monoclinic BiRuTe (space group #14) / r2SCAN / mh at 7° to the (001) plane normal 0.38 m0 / hole effective mass along the b axis 0.54 m0 / mh at 7° to [100] 1.1 m0
monoclinic CaP2 (space group #14) / r2SCAN / hole effective mass mh* normal to the (001) plane 0.42 m0 / hole effective mass along the b axis 0.80 m0 / hole effective mass along the a axis 2.6 m0